* melilite-type CuO7Si2Sr2: r2SCAN and HSE06 largest longitudinal e 0.08 C/m², largest longitudinal d 1.6 pC/N, largest shear d 6.0 pC/N, size of hydrostatic d 0.0 pC/N, largest longitudinal g 20.0 mV m/N, largest thickness coupling k2 0.0 %
* Sr2YNi2AlO7 [Ima2]: r2SCAN+U and HSE06 largest longitudinal e 0.50 C/m², largest longitudinal d 2.3 pC/N, largest shear d 4.1 pC/N, size of hydrostatic d 0.4 pC/N, largest longitudinal g 15.3 mV m/N, largest thickness coupling k2 0.6 %
* orthorhombic InLa3O6 [Cmc21]: DFT (r2SCAN) largest longitudinal e 0.37 C/m², largest longitudinal d 4.1 pC/N, largest shear d 9.8 pC/N, size of hydrostatic d 0.5 pC/N, largest longitudinal g 26.4 mV m/N, largest thickness coupling k2 0.5 %
* tetragonal Be2Dy2GeO7 [P-421m]: DFT (r2SCAN) largest longitudinal e 0.28 C/m², largest longitudinal d 1.6 pC/N, largest shear d 3.3 pC/N, size of hydrostatic d 0.0 pC/N, largest longitudinal g 15.4 mV m/N, largest thickness coupling k2 0.3 %
* orthorhombic BaCaMgP2 [Cmc21]: r2SCAN+rVV10 and r2SCAN largest longitudinal e 0.69 C/m², largest longitudinal d 15.1 pC/N, largest shear d 22.1 pC/N, size of hydrostatic d 5.5 pC/N, largest longitudinal g 88.3 mV m/N, largest thickness coupling k2 4.5 %
* triclinic O6TaV2 [P1]: r2SCAN+U and HSE06 largest longitudinal e 2.73 C/m², largest longitudinal d 10.2 pC/N, largest shear d 13.6 pC/N, size of hydrostatic d 8.3 pC/N, largest longitudinal g 61.4 mV m/N, largest thickness coupling k2 14.6 %
* hexagonal N7ScSi4Sr [P63mc]: DFT (r2SCAN) largest longitudinal e 0.17 C/m², largest longitudinal d 0.6 pC/N, largest shear d 0.8 pC/N, size of hydrostatic d 0.1 pC/N, largest longitudinal g 5.0 mV m/N, largest thickness coupling k2 0.1 %
* α-HIO3: r2SCAN+rVV10 and r2SCAN largest longitudinal e 0.67 C/m², largest longitudinal d 15.2 pC/N, largest shear d 33.7 pC/N, size of hydrostatic d 0.0 pC/N, largest longitudinal g 154 mV m/N, largest thickness coupling k2 8.4 %